Simulation summary

| Crystal | Symmetry | Theory | N$_V$ (300 K) [cm⁻³] | VB1–VB2 splitting in the spin channel of the VBM [eV] | Absolute energy difference between the majority- and minority-spin VBMs [eV] |
|---|---|---|---|---|---|
| Gd$_2$(C$_3$H$_2$O$_6$)$_3$·6H$_2$O | R32, no. 155 | r²SCAN+rVV10 | 2.3e+20 | 0.00 | 0.01 |